| formula | symmetry | system | lab value | functional | remark | result |
|---|---|---|---|---|---|---|
| Ti2Fe2CoPtAl2 | P-4m2 | - | - | r2SCAN | - | plasma frequency 3.44 eV; rms band velocity at the Fermi level 4.24 ×10⁵ m/s; resistivity–mean free path product (ρλ) 18.7 ×10⁻¹⁶ Ω m²; smallest intraband plasma frequency 3.11 eV; maximum plasma energy ħω_p 4.02 eV; best-axis ρλ 14.5 ×10⁻¹⁶ Ω m² |
| SrPd2P2 | P4/mmm | - | - | PET-OMat-S (machine-learned potential) | - | lowest optical phonon frequency at Γ (imaginary shown as negative) 104.8 cm-1 |
| thortveitite-type dicalcium diarsenate | C2/m, No. 12 | - | - | MACE-MPA-0+D3(BJ) (machine-learned potential) | - | formation energy per atom -2.3 eV atom⁻¹ |
| Cu2HgSSiTe3 | Cm, No. 8 | - | - | r2SCAN+rVV10 | - | hole eff. mass (5° from bc-plane normal) 0.14 mₑ; b-axis hole mass mh,b 0.85 mₑ; effective hole mass along a direction tilted 5° from the c axis 1.6 mₑ |
| α-zinc metaphosphate | C2/c, No. 15 | - | ZnP2O6 (phase not stated): formation enthalpy -497.9 kcal/mol (single crystal, 298.15 K) | r2SCAN+rVV10 | - | formation energy per atom -2.3 eV atom⁻¹ |
| iron monoxide(11-1) | C2/c, No. 15 | O termination above 2 Fe | - | r2SCAN+U | - | surface energy γ 1.4 J/m² |
| Al3FeO6 | R3, No. 146 | temperature: 300 | - | Boltzmann equation in the hybrid HSE06 | without scattering by spins | directionally averaged HSE06 κL at 300 K 18.0 W/m·K; lattice thermal conductivity along the least conductive direction at 300 K (BTE, HSE06) 17.83 W/m·K; anisotropy factor κ_lat(max)/κ_lat(min) at T = 300 K from the BTE with the HSE06 hybrid functional 1.02 |
| copper(II) uranate | P2_1/c, No. 14 | - | - | r2SCAN | - | first-neighbor distance r(U–O) 1.90 Å; first-neighbor distance r(Cu–O) 1.93 Å |
| B2GdOs | Pnma, No. 62 | - | - | r2SCAN | - | n(B 2p) per atom summed over filled states 2.5; DOS-weighted average of E − EF over occupied B 2p states -4.20 eV |
| SbCl4F | I4/m | - | - | G₀W₀@r2SCAN (with r2SCAN's spin-orbit coupling added) | - | calculated smallest direct gap from G0W0 with spin-orbit coupling 4.21 eV; calculated G₀W₀+SOC gap difference Eg(direct) − Eg(fundamental) 0.20 eV |
| Pa2OBr8 | Immm | - | - | r2SCAN+rVV10 | - | EFG tensor eigenvalue Vzz for Pa 46.4 ×10²¹ V/m²; electric field gradient asymmetry η at the protactinium nucleus 0.44; EFG tensor eigenvalue Vzz for O -1.61 ×10²¹ V/m²; electric field gradient asymmetry η at the oxygen nucleus 0.28; magnitude of the O quadrupole coupling constant 0.995 MHz; highest NQR transition frequency for O 0.294 MHz |
| BiCa2Sb2 | Immm, No. 71 | +1.2% biaxial strain in the (100) plane | - | HSE06 | - | lowest optical phonon frequency at Γ (imaginary shown as negative) 55.40 cm-1 |